Simulation summary

diffusion Monte Carlo on cohesion (with LDA's fixed nodes) run on BaS3 in P-421m finished: DMC cohesive energy = 3.99 eV/atom
diffusion Monte Carlo on cohesion (with LDA's fixed nodes) run on zinc-blende beryllium sulphide finished: DMC cohesive energy = 4.41 eV/atom [experiment: cohesive energy 824 kJ/mol (heats of formation)]